Computed values

[r2SCAN+rVV10] BaHfSe3 in #15: dNN(Hf–Se) = 2.66 Å, dNN(Ba–Se) = 3.29 Å